[r²SCAN] aluminum selenite (Al2(SeO3)3) [P63/m], evaluated at temperature T = 300 K: 50% quantile of the κL-weighted phonon frequency distribution = 55 cm⁻¹, 90% quantile of the κL-weighted phonon frequency distribution = 120 cm⁻¹
[r²SCAN] Ta2Ni2Ga [Cmmm]: CIELAB lightness L* = 78, CIE a* = 1, CIELAB b* = 3, colour coordinate C* (CIELAB) = 3
[r²SCAN] NaLiNb2Te4 [P-3m1]: formation energy = -0.77 eV/atom
[r²SCAN] ordered Ga0.75Al0.25N [Cm]: number of electrons in occupied 4s states per Ga atom = 0.7, occupied Ga 4s band center relative to the valence band maximum = -7.17 eV, number of electrons in occupied 4p states per Ga atom = 1.0, occupied Ga 4p band center relative to the valence band maximum = -3.25 eV, number of electrons in occupied 3p states per Al atom = 0.8, occupied Al 3p band center relative to the valence band maximum = -3.29 eV
[r2SCAN+rVV10] AuNb2Se6 [C2/m]: N(EF) with SOC = 0.34 per eV per atom
[r²SCAN] CuInAl4Se8 [C2]: electric field gradient Vzz at Cu = 1.19 ×10²¹ V/m², electric field gradient asymmetry η at the copper nucleus = 0.28, Cu quadrupolar coupling constant CQ (absolute value) = 6.35 MHz, highest Cu NQR frequency = 3.21 MHz, electric field gradient Vzz at In = 2.13 ×10²¹ V/m², electric field gradient asymmetry η at the indium nucleus = 0.36
[r2SCAN+rVV10] AlF3(01-12) with a cubic C(100) overlayer: ideal work of separation (W_sep) = 0.422 J/m2, minimum interfacial distance = 2.55 Å, interface dipole potential step ΔV = -0.309 eV
[HSE06] RhPtNiGa [F-43m], under biaxial strain of +2.25% in the (110) plane: computed band gap = 0.00 eV